{"formula": "intermetallic HfZr2Ni3", "sg": "Amm2, #38", "xc": "PET-OMat-S (machine-learned potential)", "unit cell volume [Å³]": 396.4, "number of atoms in the cell": 24}